Computed values

tetragonal AuZnNi₈Lu₂ [P-4m2] | PBEsol | unit cell volume (12 atoms) 156.2 Å³
monoclinic AlGaSc₂N₄ [C2/m] | r2SCAN+rVV10 | unit cell volume 161.5 Å³ | number of formula units Z 2 | volume per atom 10.09 Å³
V3W2Al [P4/mmm] | PBEsol | unit cell volume (Z = 1) 85.05 Å³
monoclinic ZrNa₄CO₆ [C2] | PBE | unit cell volume 353.7 Å³ | number of formula units Z 2 | volume per atom 14.74 Å³
RuIr7 [Fm-3m] | PBEsol | unit cell volume 446.3 Å³ | number of formula units Z 4 | volume per atom 13.95 Å³
hexagonal AlCu [P-6m2] | PBE | unit cell volume (2 atoms) 27.44 Å³
monoclinic Ti₃ZrNiMgO₁₀ [P2/m] | HSE06 | unit cell volume 377.0 Å³ | number of atoms in the cell 32
orthorhombic PdScLu [Pnma] | r²SCAN | unit cell volume 263.0 Å³ | number of atoms in the cell 12
tetragonal PbAl₂CaO₆ [P4/mmm] | r2SCAN+rVV10 | unit cell volume (10 atoms) 102.9 Å³
monoclinic Zn₂Mg₂TeS₃ [Cm] | HSE06 | unit cell volume (16 atoms) 375.4 Å³
monoclinic Ag₈AuPt₂ [C2/m] | r²SCAN | unit cell volume (Z = 2) 370.3 Å³
B2 ThAs | PET-OMat-S (machine-learned potential) | unit cell volume 48.97 Å³ | number of atoms in the cell 2
orthorhombic CuAc₂SbSe₅ [Pnma] | r2SCAN+rVV10 | unit cell volume 941.0 Å³ | number of formula units Z 4
Cs3IrF6 [C2/m] | SevenNet-l3i5 (machine-learned potential) | unit cell volume 446.9 Å³ | number of atoms in the cell 20
rhombohedral Ba₂PCl [R-3m] | AM05 | unit cell volume (hexagonal axes, 12 atoms) 422.0 Å³
cubic Al₃GaN₄ [P-43m] | LAK | unit cell volume 86.49 Å³ | number of formula units Z 1 | volume per atom 10.81 Å³